First-principles data

ScTe2 [Pa-3, #205] was studied in DFT-PBE, where its conventional cell volume (12 atoms) equals 361.8 Å³.